Computed values

Formula, Symmetry, Method, Result
LiCdTeBr, Pmn2₁, r2SCAN, magnetic moment 0.00 μB per formula unit
CaTiSn(PO₄)₃, R3c, r2SCAN+U, total magnetic moment 1.00 μB per formula unit